Calculated properties

r2SCAN with spin-orbit coupling, self-consistent gives intermetallic Ta₄MnFe (P4/nmm) a MAE per unit volume K in r2SCAN with self-consistent spin-orbit coupling of 0.99 MJ/m³ and a MCA energy per magnetic atom calculated self-consistently with r²SCAN of 0.297 meV.